DFT results

compound	space group	system	theory	magnetic moment [μB/atom]
CrCs$_2$CuS$_4$	C2/c	-	r²SCAN+rVV10	0.00
GeNORb	Ima2	-	HSE06	0.00
CoF2	P42/mnm	-	r²SCAN+U	0.00
CrLa$_2$N$_3$	Immm	-	r2SCAN	0.00
Bi$_2$CaMg$_2$	P$\bar{3}$m1	-	HSE06	0.00
AsLa$_5$Sn$_2$	I4/mcm	-	r2SCAN	0.38
Cr$_3$In$_2$O$_8$	C2/m	-	r²SCAN+U	0.00
alpha-oxygen (O)	-	at p = 1.5 GPa	BLYP+D3	1.00
In$_2$NiSb$_3$	P3	-	r²SCAN+rVV10	0.00
Bi$_4$Pd$_3$Rh$_2$	Pmm2	-	r²SCAN+rVV10	0.00
Cu$_3$Ti$_2$	P4/nmm	strained +2.25% in shear between [100] and [001]	HSE06	0.10
Co$_2$MoNbS$_6$	C2/m	-	r²SCAN+rVV10	0.00